DFT-HSE06 gives AlPt in Pmma a unit-cell volume (Z = 2) of 57.53 Å³.
SCAN+rVV10 predicts that HfSnSe$_{2}$Te$_{2}$ in P$\bar{3}$m1 has a unit-cell volume (Z = 1) of 174.4 Å³.
DFT-PBE gives MnFeCo2Pt2Ni2 in P4/mmm a unit-cell volume (Z = 2) of 201.3 Å³ and a volume per atom of 12.58 Å³.
DFT-r2SCAN predicts that MoAlCN in P63mc has a unit-cell volume (8 atoms) of 74.72 Å³.
r2SCAN+rVV10 predicts that Cs$_{2}$Ce$_{2}$Se$_{5}$ in Cmce has a unit-cell volume (Z = 4) of 1124 Å³ and a volume per atom of 31.23 Å³.
SG4 gives V$_{8}$NiPd$_{3}$ in C2/m a unit-cell volume (Z = 2) of 315.6 Å³ and a volume per atom of 13.15 Å³.
DFT (LDA) gives TiNbCN in R3m a unit-cell volume (hexagonal axes) of 120.4 Å³ and a number of formula units Z of 3.
DFT-PBEsol predicts that Mg$_{2}$CoSn in P6$_{3}$/mmc has a unit-cell volume of 142.8 Å³ and a number of formula units Z of 2.
r2SCAN+SOC predicts that Ba$_{2}$SbBr in R$\bar{3}$m has a unit-cell volume (hexagonal axes) of 513.2 Å³ and a number of formula units Z of 3.
r2SCAN+rVV10 predicts that KBa$_{2}$LaS$_{4}$ in P2/m has a unit-cell volume (Z = 1) of 241.2 Å³.
PET-MAD-S 1.6+D3(BJ) (machine-learned potential) gives Hg$_{2}$AtBr$_{3}$ in Cm a unit-cell volume (24 atoms) of 837.1 Å³.
DFT-PBEsol gives Hf$_{2}$PdC in Cmcm a unit-cell volume of 242.2 Å³ and a number of formula units Z of 4.
DFT-r2SCAN gives Ti$_{4}$Mn$_{2}$SiC$_{5}$ in P6$_{3}$/mmc a unit-cell volume of 247.9 Å³ and a number of formula units Z of 2.
PET-MAD-S 1.6 (machine-learned potential) predicts that LaSbSc$_{2}$O$_{6}$ in R32 has a unit-cell volume (hexagonal axes, Z = 3) of 391.9 Å³ and a volume per atom of 13.06 Å³.
PET-OMAD-S (machine-learned potential) predicts that Sn$_{4}$S$_{6}$TeSe in Cm has a unit-cell volume (24 atoms) of 584.5 Å³.
PET-MAD-S 1.6+D3(BJ) (machine-learned potential) gives Mg3ZnO4 in R-3m a unit-cell volume (hexagonal axes, 24 atoms) of 222.6 Å³.